Computed values

Si(110) (Fd3̄m)/La₂Zr₂O₇(110) (Fd3̄m); r²SCAN+rVV10; work of separation 1.36 J/m²; shortest distance across 1.72 Å; interface dipole 2.17 eV
V₃B₂(100) (P4/mbm)/Pd₂Si(101̄0) (P6̄2m); r²SCAN+rVV10; work of separation 4.36 J/m²; shortest distance across 2.06 Å; contact potential -1.09 eV